Simulation summary

We ran r2SCAN with spin–orbit coupling on electrons in matlockite-type SrBrF (P4/nmm) and found that its highest power factor over relaxation time (300 K) is 3.9 ×10¹⁰ W/(m K² s), its highest power factor over relaxation time (600 K) is 14 ×10¹⁰ W/(m K² s) and its highest power factor over relaxation time (900 K) is 26 ×10¹⁰ W/(m K² s).
When a defect pair of substitutional fluorine on the oxygen site and a hydrogen interstitial defect (F_O–H_i) in C-type Sc2O3 is calculated with HSE, the binding energy (positive if they attract) (Fermi level at the host's own trapped hole's level) is -0.17 eV, the binding energy (positive if they attract) (Fermi level at mid-gap) is -0.17 eV, the binding energy (positive if they attract) (Fermi level at the conduction band's bottom) is -0.04 eV and the binding energy (positive if they attract) (between neutral defects) is 3.52 eV.
We ran PET-OMAD-S (machine-learned potential) on In5PAsSb3 (Imm2) and found that its bulk modulus is 46 GPa.
When monoclinic Ca2CdO2Cl2 (C2/m, #12) is calculated with r²SCAN, the shear modulus is 23.0 GPa, the Young's modulus is 60.6 GPa, the Poisson ratio is 0.31, the density is 3.52 g/cm³, the hydrostatic bulk modulus is 53.5 GPa and the universal anisotropy index is 0.80.
When orthorhombic NiSeO3 (Pnma, #62) (at T = 600 K) is calculated with r2SCAN+U, the lattice thermal conductivity within one 100 nm grain (a) is 2.8 W/(m K), the lattice thermal conductivity within one 100 nm grain (b) is 3.3 W/(m K) and the lattice thermal conductivity within one 100 nm grain (c) is 3.1 W/(m K).
We ran perturbation theory (r2SCAN) on trigonal Bi4In2S9 (P-3c1, #165) and found that its electronic permittivity, as AMSET was given it is 10.5.
When cubic TiRuRhAl (F-43m, #216) is calculated with DFT-LDA, the lowest optical phonon at the zone centre (negative if imaginary) is 241.1 cm⁻¹.
We ran r²SCAN on the (11-20) hexagonal SrErAl3SiO3N4 surface (P6_3mc, #186) (remark: 4f levels left out) and found that its surface ionization energy is 5.35 eV.